formula; space group; functional; result
spinel hafnium(IV) nitride; -; MACE-MPA-0+D3(BJ) (machine-learned potential); conventional cell volume (Z = 8) 721.7 Å³
orthorhombic manganese rhodium germanide (MnRhGe); Ima2, orthorhombic; r²SCAN; volume of the unit cell (Z = 12) 528.8 Å³
Ba2Mg2B2TeO10; Cmce; r²SCAN; "volume of the conventional unit cell 833.7 Å³; number of atoms in the cell 68; volume per atom 12.26 Å³"
monoclinic B2La4N5; C2/m, monoclinic; r2SCAN+rVV10; unit cell volume (22 atoms) 326.5 Å³
rhombohedral BaO3P; R3m, rhombohedral; GGA-PBEsol; "conventional cell volume (hexagonal axes, 30 atoms) 744.4 Å³; volume per atom 24.81 Å³"
cubic Pt-Ti compound PtTi; P213, cubic; r²SCAN; "unit cell volume 129.0 Å³; number of atoms in the cell 8; volume per atom 16.13 Å³"
cubic La4N6O5Si4; P213, cubic; r²SCAN; "cell volume 1099 Å³; number of formula units Z 4"
ScTiGe; P4/nmm; r²SCAN; "cell volume 111.3 Å³; number of formula units Z 2"
cubic Cl3PSr3; Pm-3m, cubic; r2SCAN+rVV10; "unit cell volume 215.2 Å³; number of formula units Z 1"
hexagonal niobium nickel germanide (NbNi3Ge2); P63/mmc, hexagonal; MACE-MPA-0 (machine-learned potential); "cell volume V 156.9 Å³; number of formula units Z 2; volume per atom 13.08 Å³"
orthorhombic europium titanium nitride (EuTiN2); Pmmn, orthorhombic; r²SCAN; "conventional cell volume (8 atoms) 110.5 Å³; volume per atom 13.81 Å³"
orthorhombic Y-Fe-In compound Y6Fe2In; Immm, orthorhombic; r²SCAN; unit cell volume (Z = 4) 953.6 Å³